First-principles data

Task: estimate the r2SCAN+U result for double perovskite Ca2FeTaO6.
Answer: phonon entropy Sph(50 K) 9 J/(mol K), phonon entropy Sph(100 K) 43 J/(mol K), phonon entropy Sph(200 K) 126 J/(mol K), phonon entropy Sph(298 K) 197 J/(mol K), phonon entropy Sph(600 K) 349 J/(mol K) and phonon entropy Sph(1000 K) 471 J/(mol K)

Task: estimate the r2SCAN+rVV10 result for amorphous Ge44Se38Te18 (remark: a learned potential made the glass).
Answer: phonon contribution to the entropy at 300 K 5.04 k_B per atom and ZPE 24.8 meV/atom

Task: estimate the r2SCAN, harmonic, at constant volume result for PbGe7 (P-43m).
Answer: molar heat capacity at constant volume at 298 K (harmonic, r²SCAN) 187.2 J/(mol K)

Task: estimate the PBEsol+DMFT result for Z-phase TaCrN (P4/nmm).
Answer: γel 2.691 mJ/(mol K²)

Task: estimate the r2SCAN+rVV10 result for LiBa2AlS4 (P21/m).
Answer: phonon entropy Sph(50 K) 31.2 J/(mol K), phonon entropy Sph(100 K) 87.2 J/(mol K), phonon entropy Sph(200 K) 181.6 J/(mol K), phonon entropy Sph(298 K) 249.6 J/(mol K), phonon entropy Sph(600 K) 380.8 J/(mol K) and phonon entropy Sph(1000 K) 481.6 J/(mol K)

Q: What does r²SCAN give for NaHF2 (R-3m)?
A: The phonon entropy Sph(50 K) is 7.2 J/(mol K), the phonon entropy Sph(100 K) is 26.0 J/(mol K), the phonon entropy Sph(200 K) is 60.4 J/(mol K), the phonon entropy Sph(298 K) is 86.0 J/(mol K), the phonon entropy Sph(600 K) is 138.8 J/(mol K) and the phonon entropy Sph(1000 K) is 184.0 J/(mol K).
As measured, it has a standard entropy of 90.9 J/(mol K) (298 K).

Task: estimate the r²SCAN result for Co3Al4 (R-3m).
Answer: convex hull distance ΔE_hull 69 meV/atom, crystal binding energy relative to isolated atoms 4.50 eV atom⁻¹, DOS(EF) 0.32 per eV per atom, bare linear specific-heat coefficient γb 5.25 mJ/(mol K²) and density 5.50 g/cm³

Q: What does r2SCAN, quasi-harmonic to first order, at constant pressure, with the electrons' part, if any give for Sc2InS4 (C2/m)?
A: The Cp(300 K) from r2SCAN is 158.9 J/(mol K).